Simulation summary

Formula; Space group; Method; net spin moment [μB per atom]
orthorhombic BaCu2Si2O7; Pnma; r2SCAN+U; 0.00